Simulation summary

Q: What does r²SCAN give for Y5HfIr6 in Cmmm?
A: The maximum ρλ over the transport axes is 27.4 ×10⁻¹⁶ Ω m².